Simulation summary

With r2SCAN+D3(BJ), we obtain for Ca₂InO₃Cl in P4/nmm, #129 (remark: doubtful) a birefringence (n_e − n_o) of 0.018.